First-principles data

TlCl(110)/Y₂O₃(110) interface | r2SCAN+rVV10 with HSE06 band edges | Ev(TlCl) - Ev(Y₂O₃) 1.32 eV | Ec(TlCl) - Ec(Y₂O₃) -2.09 eV
LaOF(100)/RbLaO₂(10-14) interface | r2SCAN+rVV10 with HSE06 band edges | Ev(LaOF) - Ev(RbLaO₂) -0.488 eV | Ec(LaOF) - Ec(RbLaO₂) 1.16 eV